First-principles data

ThS2 (Fm-3m) by r²SCAN+rVV10 => unit cell volume 295.0 Å³, number of atoms in the cell 12, volume per atom 24.58 Å³
Al2NP (P3m1) by PBEsol => unit cell volume (Z = 1) 59.76 Å³
trigonal In4Al2As3Sb3 (P3m1) by Hartree-Fock+SOC => unit cell volume 368.8 Å³, number of atoms in the cell 12
tetragonal Cs2NiCl5 (I4mm) by PET-OMat-S (machine-learned potential) => unit cell volume 556.2 Å³, number of formula units Z 2
monoclinic BaPt2Sb2 (P2_1/m) by r²SCAN => unit cell volume 243.5 Å³, number of formula units Z 2
ThCr2Si2-type BaRh2As2 by r²SCAN => unit cell volume (10 atoms) 214.0 Å³
Rh5Mg (Cmmm) by HSE12 => unit cell volume 165.7 Å³, number of atoms in the cell 12, volume per atom 13.81 Å³
4H-SnS2 by PET-MAD-S 1.6+D3(BJ) (machine-learned potential) => unit cell volume 137.7 Å³, number of formula units Z 2
hexagonal YPdIn (P-62m) by r²SCAN => unit cell volume (9 atoms) 195.8 Å³
monoclinic BiCl3 (C2/m) by r²SCAN => unit cell volume (Z = 4) 535.7 Å³
YCuTe2 (P-3m1) by SCAN => unit cell volume (4 atoms) 102.5 Å³
orthorhombic InBPSb (Pmm2) by r²SCAN => unit cell volume 172.2 Å³, number of atoms in the cell 8
In4P3Bi (P-43m) by PBEsol+D3 => unit cell volume (Z = 1) 224.4 Å³
AlAs by PBEsol => unit cell volume (Z = 4) 183.4 Å³, volume per atom 22.93 Å³
Ag5Se2F2 (C2/m) by r²SCAN => unit cell volume (18 atoms) 344.0 Å³
hexagonal WNi2P3 (P-6m2) by r²SCAN => unit cell volume (Z = 1) 78.36 Å³
orthorhombic Ir4NiPd4 (Imm2) by r²SCAN+rVV10 => unit cell volume (Z = 2) 250.7 Å³
rhombohedral RuCo2NiSi8 (R3m) by PBE => unit cell volume (hexagonal axes) 485.6 Å³, number of formula units Z 3
monoclinic NbHf3O8 (P2/m) by PBE => unit cell volume (12 atoms) 150.6 Å³
alpha′-Ag3In by PET-OMAD-S (machine-learned potential) => unit cell volume (4 atoms) 71.06 Å³
orthorhombic PtZnSn8 (C222) by PET-OMat-S (machine-learned potential) => unit cell volume (Z = 2) 512.1 Å³
tetragonal HfTaO4 (P4/mmm) by MACE-MPA-0 (machine-learned potential) => unit cell volume 63.91 Å³, number of atoms in the cell 6
tetragonal Cu2SiSe4 (I-42m) by r²SCAN => unit cell volume 308.8 Å³, number of atoms in the cell 14
monoclinic TiMoAl4 (P2/c) by BLYP => unit cell volume (12 atoms) 199.0 Å³
cubic GaB3N4 (P-43m) by BEEF-vdW => unit cell volume 58.41 Å³, number of formula units Z 1, volume per atom 7.301 Å³
trigonal HfZrNbN3 (P3m1) by PW91 => unit cell volume 69.42 Å³, number of formula units Z 1, volume per atom 11.57 Å³
triclinic LaBN2 (P-1) by r²SCAN => unit cell volume 306.2 Å³, number of atoms in the cell 24
K2LiWSb3O12 (P312) by r²SCAN => unit cell volume (Z = 1) 293.7 Å³, volume per atom 15.46 Å³
rhombohedral ScWN3 (R3c) by r²SCAN => unit cell volume (hexagonal axes, Z = 6) 346.8 Å³, volume per atom 11.56 Å³
orthorhombic CaMg2PdPt (Cmcm) by HSEsol => unit cell volume (Z = 4) 405.9 Å³
tetragonal YZn(PO4)(SO4) (I-4m2) by r²SCAN => unit cell volume 274.1 Å³, number of atoms in the cell 24, volume per atom 11.42 Å³
trigonal PbCdTeO6 (P-31c) by r²SCAN => unit cell volume 230.2 Å³, number of formula units Z 2